We ran r2SCAN on strontium orthogermanate (Sr2GeO4) (P2<sub>1</sub>/c) and found that its isochoric heat capacity C<sub>V</sub> at T = 50 K is 31.5 J/(mol K), its isochoric heat capacity C<sub>V</sub> at T = 100 K is 74.9 J/(mol K), its isochoric heat capacity C<sub>V</sub> at T = 200 K is 119.0 J/(mol K), its isochoric heat capacity C<sub>V</sub> at T = 298 K is 140.0 J/(mol K), its isochoric heat capacity C<sub>V</sub> at T = 600 K is 163.1 J/(mol K) and its isochoric heat capacity C<sub>V</sub> at T = 1000 K is 170.1 J/(mol K). When HoO<sub>2</sub>H<sub>2</sub>Cl (P2<sub>1</sub>/m) is calculated with r2SCAN+rVV10, the isochoric heat capacity C<sub>V</sub> at T = 50 K is 18.0 J/(mol K), the isochoric heat capacity C<sub>V</sub> at T = 100 K is 43.8 J/(mol K), the isochoric heat capacity C<sub>V</sub> at T = 200 K is 79.2 J/(mol K), the isochoric heat capacity C<sub>V</sub> at T = 298 K is 99.0 J/(mol K), the isochoric heat capacity C<sub>V</sub> at T = 600 K is 121.8 J/(mol K) and the isochoric heat capacity C<sub>V</sub> at T = 1000 K is 130.8 J/(mol K). When indium titanium oxide (In<sub>2</sub>Ti<sub>2</sub>O<sub>7</sub>) (C2/m) is calculated with r2SCAN, the isochoric heat capacity C<sub>V</sub> at T = 50 K is 33 J/(mol K), the isochoric heat capacity C<sub>V</sub> at T = 100 K is 89 J/(mol K), the isochoric heat capacity C<sub>V</sub> at T = 200 K is 166 J/(mol K), the isochoric heat capacity C<sub>V</sub> at T = 298 K is 208 J/(mol K), the isochoric heat capacity C<sub>V</sub> at T = 600 K is 253 J/(mol K) and the isochoric heat capacity C<sub>V</sub> at T = 1000 K is 266 J/(mol K). We ran r2SCAN on Ti<sub>3</sub>O<sub>3</sub>N<sub>2</sub> (Cmcm) and found that its isochoric heat capacity C<sub>V</sub> at T = 50 K is 11.2 J/(mol K), its isochoric heat capacity C<sub>V</sub> at T = 100 K is 46.4 J/(mol K), its isochoric heat capacity C<sub>V</sub> at T = 200 K is 108.0 J/(mol K), its isochoric heat capacity C<sub>V</sub> at T = 298 K is 143.2 J/(mol K), its isochoric heat capacity C<sub>V</sub> at T = 600 K is 181.6 J/(mol K) and its isochoric heat capacity C<sub>V</sub> at T = 1000 K is 192.8 J/(mol K). We ran r2SCAN+rVV10 on barium thorium bromide (BaThBr<sub>6</sub>) (Pmma) and found that its isochoric heat capacity C<sub>V</sub> at T = 50 K is 104.0 J/(mol K), its isochoric heat capacity C<sub>V</sub> at T = 100 K is 164.0 J/(mol K), its isochoric heat capacity C<sub>V</sub> at T = 200 K is 189.6 J/(mol K), its isochoric heat capacity C<sub>V</sub> at T = 298 K is 195.2 J/(mol K), its isochoric heat capacity C<sub>V</sub> at T = 600 K is 198.4 J/(mol K) and its isochoric heat capacity C<sub>V</sub> at T = 1000 K is 199.2 J/(mol K). We ran r2SCAN on CaPtIn<sub>2</sub> intermetallic (Cmcm) and found that its isochoric heat capacity C<sub>V</sub> at T = 50 K is 44.8 J/(mol K), its isochoric heat capacity C<sub>V</sub> at T = 100 K is 78.0 J/(mol K), its isochoric heat capacity C<sub>V</sub> at T = 200 K is 93.2 J/(mol K), its isochoric heat capacity C<sub>V</sub> at T = 298 K is 96.8 J/(mol K), its isochoric heat capacity C<sub>V</sub> at T = 600 K is 99.2 J/(mol K) and its isochoric heat capacity C<sub>V</sub> at T = 1000 K is 99.6 J/(mol K). When ZnNa<sub>2</sub>GeO<sub>4</sub> (Pc) is calculated with r2SCAN, the isochoric heat capacity C<sub>V</sub> at T = 50 K is 28.0 J/(mol K), the isochoric heat capacity C<sub>V</sub> at T = 100 K is 72.8 J/(mol K), the isochoric heat capacity C<sub>V</sub> at T = 200 K is 128.8 J/(mol K), the isochoric heat capacity C<sub>V</sub> at T = 298 K is 156.8 J/(mol K), the isochoric heat capacity C<sub>V</sub> at T = 600 K is 185.6 J/(mol K) and the isochoric heat capacity C<sub>V</sub> at T = 1000 K is 194.4 J/(mol K). When cesium palladium fluoride (Cs<sub>2</sub>PdF<sub>6</sub>) (Fm-3m) is calculated with r2SCAN, the isochoric heat capacity C<sub>V</sub> at T = 50 K is 76.5 J/(mol K), the isochoric heat capacity C<sub>V</sub> at T = 100 K is 121.5 J/(mol K), the isochoric heat capacity C<sub>V</sub> at T = 200 K is 170.1 J/(mol K), the isochoric heat capacity C<sub>V</sub> at T = 298 K is 192.6 J/(mol K), the isochoric heat capacity C<sub>V</sub> at T = 600 K is 215.1 J/(mol K) and the isochoric heat capacity C<sub>V</sub> at T = 1000 K is 220.5 J/(mol K). We ran r2SCAN+rVV10 on CH8BeF4LiNO (#14) and found that its isochoric heat capacity C<sub>V</sub> at T = 50 K is 44 J/(mol K), its isochoric heat capacity C<sub>V</sub> at T = 100 K is 99 J/(mol K), its isochoric heat capacity C<sub>V</sub> at T = 200 K is 162 J/(mol K), its isochoric heat capacity C<sub>V</sub> at T = 298 K is 204 J/(mol K), its isochoric heat capacity C<sub>V</sub> at T = 600 K is 282 J/(mol K) and its isochoric heat capacity C<sub>V</sub> at T = 1000 K is 335 J/(mol K). We ran r2SCAN on neodymium osmium silicide (NdOsSi<sub>3</sub>) (I4mm) and found that its isochoric heat capacity C<sub>V</sub> at T = 50 K is 29.5 J/(mol K), its isochoric heat capacity C<sub>V</sub> at T = 100 K is 65.5 J/(mol K), its isochoric heat capacity C<sub>V</sub> at T = 200 K is 99.5 J/(mol K), its isochoric heat capacity C<sub>V</sub> at T = 298 K is 112.0 J/(mol K), its isochoric heat capacity C<sub>V</sub> at T = 600 K is 121.0 J/(mol K) and its isochoric heat capacity C<sub>V</sub> at T = 1000 K is 123.5 J/(mol K). We ran r2SCAN+U on magnesium nickel vanadium oxide (Mg<sub>30</sub>NiVO<sub>32</sub>) (P4/mmm) and found that its isochoric heat capacity C<sub>V</sub> at T = 50 K is 32 J/(mol K), its isochoric heat capacity C<sub>V</sub> at T = 100 K is 262 J/(mol K), its isochoric heat capacity C<sub>V</sub> at T = 200 K is 858 J/(mol K), its isochoric heat capacity C<sub>V</sub> at T = 298 K is 1178 J/(mol K), its isochoric heat capacity C<sub>V</sub> at T = 600 K is 1472 J/(mol K) and its isochoric heat capacity C<sub>V</sub> at T = 1000 K is 1549 J/(mol K). When pentavanadium trisilicide (V5Si3) (I4/mcm) is calculated with r2SCAN, the isochoric heat capacity C<sub>V</sub> at T = 50 K is 14.4 J/(mol K), the isochoric heat capacity C<sub>V</sub> at T = 100 K is 68.8 J/(mol K), the isochoric heat capacity C<sub>V</sub> at T = 200 K is 140.8 J/(mol K), the isochoric heat capacity C<sub>V</sub> at T = 298 K is 168.8 J/(mol K), the isochoric heat capacity C<sub>V</sub> at T = 600 K is 191.2 J/(mol K) and the isochoric heat capacity C<sub>V</sub> at T = 1000 K is 196.8 J/(mol K). Experimentally, it has a heat capacity of 204.44 J/(mol K) (298 K). When lanthanum tin oxide (La<sub>5</sub>Sn<sub>2</sub>O<sub>12</sub>) (C2/m) is calculated with r2SCAN, the isochoric heat capacity C<sub>V</sub> at T = 50 K is 76 J/(mol K), the isochoric heat capacity C<sub>V</sub> at T = 100 K is 188 J/(mol K), the isochoric heat capacity C<sub>V</sub> at T = 200 K is 334 J/(mol K), the isochoric heat capacity C<sub>V</sub> at T = 298 K is 397 J/(mol K), the isochoric heat capacity C<sub>V</sub> at T = 600 K is 452 J/(mol K) and the isochoric heat capacity C<sub>V</sub> at T = 1000 K is 466 J/(mol K). When TaSbO5 (C2/c) is calculated with r2SCAN, the isochoric heat capacity C<sub>V</sub> at T = 50 K is 17.5 J/(mol K), the isochoric heat capacity C<sub>V</sub> at T = 100 K is 51.1 J/(mol K), the isochoric heat capacity C<sub>V</sub> at T = 200 K is 100.1 J/(mol K), the isochoric heat capacity C<sub>V</sub> at T = 298 K is 127.4 J/(mol K), the isochoric heat capacity C<sub>V</sub> at T = 600 K is 158.2 J/(mol K) and the isochoric heat capacity C<sub>V</sub> at T = 1000 K is 168.0 J/(mol K). We ran r2SCAN on AuAlS2 (R-3m) and found that its isochoric heat capacity C<sub>V</sub> at T = 50 K is 24.0 J/(mol K), its isochoric heat capacity C<sub>V</sub> at T = 100 K is 45.6 J/(mol K), its isochoric heat capacity C<sub>V</sub> at T = 200 K is 75.2 J/(mol K), its isochoric heat capacity C<sub>V</sub> at T = 298 K is 86.8 J/(mol K), its isochoric heat capacity C<sub>V</sub> at T = 600 K is 96.4 J/(mol K) and its isochoric heat capacity C<sub>V</sub> at T = 1000 K is 98.4 J/(mol K). We ran r2SCAN on Zn4O3S (I-42m) and found that its isochoric heat capacity C<sub>V</sub> at T = 50 K is 35.2 J/(mol K), its isochoric heat capacity C<sub>V</sub> at T = 100 K is 80.0 J/(mol K), its isochoric heat capacity C<sub>V</sub> at T = 200 K is 138.4 J/(mol K), its isochoric heat capacity C<sub>V</sub> at T = 298 K is 166.4 J/(mol K), its isochoric heat capacity C<sub>V</sub> at T = 600 K is 189.6 J/(mol K) and its isochoric heat capacity C<sub>V</sub> at T = 1000 K is 196.0 J/(mol K). When hafnium carbodiimide (Hf(CN2)2) (Pbcn) is calculated with r2SCAN, the isochoric heat capacity C<sub>V</sub> at T = 50 K is 22.4 J/(mol K), the isochoric heat capacity C<sub>V</sub> at T = 100 K is 52.5 J/(mol K), the isochoric heat capacity C<sub>V</sub> at T = 200 K is 91.0 J/(mol K), the isochoric heat capacity C<sub>V</sub> at T = 298 K is 112.0 J/(mol K), the isochoric heat capacity C<sub>V</sub> at T = 600 K is 141.4 J/(mol K) and the isochoric heat capacity C<sub>V</sub> at T = 1000 K is 157.5 J/(mol K). When ZnNdPO (R-3m) is calculated with r2SCAN, the isochoric heat capacity C<sub>V</sub> at T = 50 K is 21.2 J/(mol K), the isochoric heat capacity C<sub>V</sub> at T = 100 K is 48.4 J/(mol K), the isochoric heat capacity C<sub>V</sub> at T = 200 K is 77.6 J/(mol K), the isochoric heat capacity C<sub>V</sub> at T = 298 K is 88.0 J/(mol K), the isochoric heat capacity C<sub>V</sub> at T = 600 K is 96.4 J/(mol K) and the isochoric heat capacity C<sub>V</sub> at T = 1000 K is 98.4 J/(mol K). When YMg<sub>2</sub>Cu<sub>9</sub> intermetallic (P6<sub>3</sub>/mmc) is calculated with r2SCAN, the isochoric heat capacity C<sub>V</sub> at T = 50 K is 79 J/(mol K), the isochoric heat capacity C<sub>V</sub> at T = 100 K is 190 J/(mol K), the isochoric heat capacity C<sub>V</sub> at T = 200 K is 264 J/(mol K), the isochoric heat capacity C<sub>V</sub> at T = 298 K is 282 J/(mol K), the isochoric heat capacity C<sub>V</sub> at T = 600 K is 295 J/(mol K) and the isochoric heat capacity C<sub>V</sub> at T = 1000 K is 298 J/(mol K). When Rb2CuTaS4 (Fddd) is calculated with r2SCAN+rVV10, the isochoric heat capacity C<sub>V</sub> at T = 50 K is 79.2 J/(mol K), the isochoric heat capacity C<sub>V</sub> at T = 100 K is 128.8 J/(mol K), the isochoric heat capacity C<sub>V</sub> at T = 200 K is 169.6 J/(mol K), the isochoric heat capacity C<sub>V</sub> at T = 298 K is 184.0 J/(mol K), the isochoric heat capacity C<sub>V</sub> at T = 600 K is 195.2 J/(mol K) and the isochoric heat capacity C<sub>V</sub> at T = 1000 K is 197.6 J/(mol K). We ran r2SCAN+rVV10 on protactinium tetrachloride (PaCl4) (I4<sub>1</sub>/amd) and found that its isochoric heat capacity C<sub>V</sub> at T = 50 K is 45.5 J/(mol K), its isochoric heat capacity C<sub>V</sub> at T = 100 K is 82.5 J/(mol K), its isochoric heat capacity C<sub>V</sub> at T = 200 K is 110.0 J/(mol K), its isochoric heat capacity C<sub>V</sub> at T = 298 K is 117.5 J/(mol K), its isochoric heat capacity C<sub>V</sub> at T = 600 K is 123.0 J/(mol K) and its isochoric heat capacity C<sub>V</sub> at T = 1000 K is 124.0 J/(mol K). We ran r2SCAN+rVV10 on Bi3ScS6 (P21/m) and found that its isochoric heat capacity C<sub>V</sub> at T = 50 K is 81 J/(mol K), its isochoric heat capacity C<sub>V</sub> at T = 100 K is 156 J/(mol K), its isochoric heat capacity C<sub>V</sub> at T = 200 K is 216 J/(mol K), its isochoric heat capacity C<sub>V</sub> at T = 298 K is 233 J/(mol K), its isochoric heat capacity C<sub>V</sub> at T = 600 K is 245 J/(mol K) and its isochoric heat capacity C<sub>V</sub> at T = 1000 K is 248 J/(mol K). We ran r2SCAN on CaFe2O4-type Gd<sub>2</sub>BaO<sub>4</sub> and found that its isochoric heat capacity C<sub>V</sub> at T = 50 K is 35.7 J/(mol K), its isochoric heat capacity C<sub>V</sub> at T = 100 K is 79.8 J/(mol K), its isochoric heat capacity C<sub>V</sub> at T = 200 K is 130.9 J/(mol K), its isochoric heat capacity C<sub>V</sub> at T = 298 K is 151.2 J/(mol K), its isochoric heat capacity C<sub>V</sub> at T = 600 K is 168.0 J/(mol K) and its isochoric heat capacity C<sub>V</sub> at T = 1000 K is 172.2 J/(mol K). We ran r2SCAN on potassium sodium vanadium oxide (KNaV<sub>2</sub>O<sub>6</sub>) (C2/c) and found that its isochoric heat capacity C<sub>V</sub> at T = 50 K is 41 J/(mol K), its isochoric heat capacity C<sub>V</sub> at T = 100 K is 98 J/(mol K), its isochoric heat capacity C<sub>V</sub> at T = 200 K is 158 J/(mol K), its isochoric heat capacity C<sub>V</sub> at T = 298 K is 189 J/(mol K), its isochoric heat capacity C<sub>V</sub> at T = 600 K is 227 J/(mol K) and its isochoric heat capacity C<sub>V</sub> at T = 1000 K is 240 J/(mol K). We ran r2SCAN+U on manganese fluorosilicate (MnSiF6) (R-3) and found that its isochoric heat capacity C<sub>V</sub> at T = 50 K is 28.0 J/(mol K), its isochoric heat capacity C<sub>V</sub> at T = 100 K is 64.8 J/(mol K), its isochoric heat capacity C<sub>V</sub> at T = 200 K is 120.0 J/(mol K), its isochoric heat capacity C<sub>V</sub> at T = 298 K is 151.2 J/(mol K), its isochoric heat capacity C<sub>V</sub> at T = 600 K is 184.0 J/(mol K) and its isochoric heat capacity C<sub>V</sub> at T = 1000 K is 193.6 J/(mol K). When cadmium zinc selenide (CdZn<sub>4</sub>Se<sub>5</sub>) (I-4m2) is calculated with r2SCAN, the isochoric heat capacity C<sub>V</sub> at T = 50 K is 88 J/(mol K), the isochoric heat capacity C<sub>V</sub> at T = 100 K is 171 J/(mol K), the isochoric heat capacity C<sub>V</sub> at T = 200 K is 224 J/(mol K), the isochoric heat capacity C<sub>V</sub> at T = 298 K is 238 J/(mol K), the isochoric heat capacity C<sub>V</sub> at T = 600 K is 246 J/(mol K) and the isochoric heat capacity C<sub>V</sub> at T = 1000 K is 248 J/(mol K). When cobalt aluminum silicide (CoAl<sub>2</sub>Si<sub>2</sub>) (C2/m) is calculated with r2SCAN, the isochoric heat capacity C<sub>V</sub> at T = 50 K is 11.0 J/(mol K), the isochoric heat capacity C<sub>V</sub> at T = 100 K is 46.5 J/(mol K), the isochoric heat capacity C<sub>V</sub> at T = 200 K is 91.5 J/(mol K), the isochoric heat capacity C<sub>V</sub> at T = 298 K is 108.0 J/(mol K), the isochoric heat capacity C<sub>V</sub> at T = 600 K is 120.0 J/(mol K) and the isochoric heat capacity C<sub>V</sub> at T = 1000 K is 123.0 J/(mol K). When hexagonal dysprosium hydroxide (Dy(OH)3) is calculated with r2SCAN, the isochoric heat capacity C<sub>V</sub> at T = 50 K is 14.0 J/(mol K), the isochoric heat capacity C<sub>V</sub> at T = 100 K is 40.6 J/(mol K), the isochoric heat capacity C<sub>V</sub> at T = 200 K is 84.0 J/(mol K), the isochoric heat capacity C<sub>V</sub> at T = 298 K is 108.5 J/(mol K), the isochoric heat capacity C<sub>V</sub> at T = 600 K is 136.5 J/(mol K) and the isochoric heat capacity C<sub>V</sub> at T = 1000 K is 147.7 J/(mol K). We ran r2SCAN on Ca<sub>6</sub>Cu<sub>2</sub>Sn<sub>7</sub> intermetallic (C2/m) and found that its isochoric heat capacity C<sub>V</sub> at T = 50 K is 156 J/(mol K), its isochoric heat capacity C<sub>V</sub> at T = 100 K is 284 J/(mol K), its isochoric heat capacity C<sub>V</sub> at T = 200 K is 348 J/(mol K), its isochoric heat capacity C<sub>V</sub> at T = 298 K is 362 J/(mol K), its isochoric heat capacity C<sub>V</sub> at T = 600 K is 370 J/(mol K) and its isochoric heat capacity C<sub>V</sub> at T = 1000 K is 374 J/(mol K). When γ-eucryptite (AlLiSiO<sub>4</sub>) is calculated with r2SCAN, the isochoric heat capacity C<sub>V</sub> at T = 50 K is 9.8 J/(mol K), the isochoric heat capacity C<sub>V</sub> at T = 100 K is 34.3 J/(mol K), the isochoric heat capacity C<sub>V</sub> at T = 200 K is 79.8 J/(mol K), the isochoric heat capacity C<sub>V</sub> at T = 298 K is 109.9 J/(mol K), the isochoric heat capacity C<sub>V</sub> at T = 600 K is 150.5 J/(mol K) and the isochoric heat capacity C<sub>V</sub> at T = 1000 K is 165.2 J/(mol K). Experimentally, AlLiSiO4 (β-eucryptite) has a heat capacity of 113.3 J/(mol K) (298 K). When scandium zirconium nitride (Sc<sub>4</sub>ZrN<sub>4</sub>) (I4/m) is calculated with r2SCAN, the isochoric heat capacity C<sub>V</sub> at T = 50 K is 11.7 J/(mol K), the isochoric heat capacity C<sub>V</sub> at T = 100 K is 55.8 J/(mol K), the isochoric heat capacity C<sub>V</sub> at T = 200 K is 136.8 J/(mol K), the isochoric heat capacity C<sub>V</sub> at T = 298 K is 175.5 J/(mol K), the isochoric heat capacity C<sub>V</sub> at T = 600 K is 210.6 J/(mol K) and the isochoric heat capacity C<sub>V</sub> at T = 1000 K is 219.6 J/(mol K). When Li<sub>5</sub>NCl<sub>2</sub> (R-3m) is calculated with r2SCAN, the isochoric heat capacity C<sub>V</sub> at T = 50 K is 23.2 J/(mol K), the isochoric heat capacity C<sub>V</sub> at T = 100 K is 72.8 J/(mol K), the isochoric heat capacity C<sub>V</sub> at T = 200 K is 134.4 J/(mol K), the isochoric heat capacity C<sub>V</sub> at T = 298 K is 162.4 J/(mol K), the isochoric heat capacity C<sub>V</sub> at T = 600 K is 188.8 J/(mol K) and the isochoric heat capacity C<sub>V</sub> at T = 1000 K is 195.2 J/(mol K).